Crystal, Space group, Method, Result
intermetallic Ti2AuIn, "Pmmm, No. 47", r2SCAN meta-GGA, nearest neighbours (Ti–Ti) 2.74 Å; nearest neighbours (Ti–Au) 2.89 Å; nearest neighbours (Au–In) 2.92 Å
intermetallic BaLaPd2In4, "Amm2, No. 38", r2SCAN meta-GGA, nearest neighbours (Pd–In) 2.78 Å; nearest neighbours (Ba–Pd) 3.06 Å; nearest neighbours (La–Pd) 3.06 Å
V3O5F3, "Cc, No. 9", r²SCAN+U, nearest neighbours (V–O) 1.62 Å; nearest neighbours (V–F) 1.91 Å
Cs2UB2O7, C2/c, r2SCAN meta-GGA, nearest neighbours (B–O) 1.35 Å; nearest neighbours (U–O) 1.85 Å; nearest neighbours (Cs–O) 3.01 Å
α-Na2CO3, -, r2SCAN meta-GGA, nearest neighbours (C–O) 1.29 Å; nearest neighbours (Na–O) 2.31 Å
tantalum aluminum germanide TaAlGe, "F222, No. 22", r2SCAN meta-GGA, nearest neighbours (Al–Ge) 2.66 Å; nearest neighbours (Ta–Al) 2.67 Å; nearest neighbours (Ta–Ge) 2.67 Å
CuNaS4O14, "P2_1/c, No. 14", r2SCAN meta-GGA, nearest neighbours (S–O) 1.42 Å; nearest neighbours (Cu–O) 1.85 Å; nearest neighbours (Na–O) 2.32 Å
Ba5Sr4Mg, P4/mmm, r2SCAN meta-GGA, nearest neighbours (Ba–Mg) 3.75 Å; nearest neighbours (Ba–Ba) 4.28 Å; nearest neighbours (Sr–Sr) 4.28 Å
intermetallic Y4AgZn, "P4/mmm, No. 123", r2SCAN meta-GGA, nearest neighbours (Y–Zn) 3.10 Å; nearest neighbours (Y–Ag) 3.13 Å
NpPd3, Pm-3m, r2SCAN meta-GGA, nearest neighbours (Np–Pd) 2.92 Å
thallium lead zinc bromide Tl2PbZnBr6, "P1, No. 1", r²SCAN+rVV10, nearest neighbours (Zn–Br) 2.38 Å; nearest neighbours (Pb–Br) 2.80 Å; nearest neighbours (Tl–Br) 3.22 Å
HfAgZn4, P4/mmm, r2SCAN meta-GGA, nearest neighbours (Zn–Zn) 2.61 Å; nearest neighbours (Ag–Zn) 2.74 Å; nearest neighbours (Hf–Zn) 2.88 Å